Computed values

[r2SCAN+U] Co2V2O7 (cobalt pyrovanadate) (P21/c), temperature: 300 (remark: without scattering by spins): lattice thermal conductivity along the most conductive direction at 300 K (BTE, r2SCAN+U) = 6.22 W/(m K), average κL at 300 K without isotope scattering (r2SCAN+U, phonon BTE) = 5.71 W/(m K), κph,a (300 K, r2SCAN+U BTE) = 5.20 W/(m K), κ_lat,b (300 K, BTE, r²SCAN+U) = 6.22 W/(m K), lattice thermal conductivity along the c axis at 300 K (BTE, r2SCAN+U) = 5.50 W/(m K)